Formula  Symmetry  Method  Result
ScSi2NbO8  I-4m2  MACE-MPA-0 (machine-learned potential)  volume of the conventional unit cell 260.1 Å³; number of formula units Z 2
Nb3Ge  I-4  DFT (r2SCAN)  conventional cell volume 560.0 Å³; number of formula units Z 8